First-principles data

With DFT (PBEsol), we obtain for Sc2RuIr (space group P4/mmm) a unit cell volume of 63.98 Å³ and a number of formula units Z of 1.
Calculations on BaPtAs2 (space group Cmcm) with DFT (PBEsol) yield a unit cell volume of 364.6 Å³ and a number of atoms in the cell of 16.
With TM, we obtain for Sc2IrNi (space group Cmmm) a unit-cell volume (Z = 2) of 128.0 Å³.
Calculations on TlYIn2I6 (space group R3) with r2SCAN+rVV10 yield a conventional cell volume (hexagonal axes, Z = 3) of 1328 Å³.